Simulation summary

SrWO4 (space group P4/nbm, No. 125), native Sr interstitial by r²SCAN with HSE06 band edges (remark: further charges may be stable) → number of unpaired electrons per defect of charge +2 0.00, number of unpaired electrons per defect of charge +1 1